Simulation summary

KFe3(HAsO4)2(AsO4)2 (C2/c) was studied in r2SCAN+U, where its net spin moment equals 0.00 μB/atom.
Within r2SCAN, the (100) surface plane of Y2Cr2C3 (C2/m) (a half-occupied layer of C termination above Y) is found to have a work function φ of 3.85 eV.